Calculated properties

formula  symmetry  functional  principal refractive index at 589 nm (46° from b)  RI at 589 nm (34° from the c axis)  index of refraction at 589 nm along a principal axis tilted 44° from a
triclinic Ni1 O2 Te1  P1, No. 1  r²SCAN+U shifted to the HSE06 gap  2.34  2.50  2.56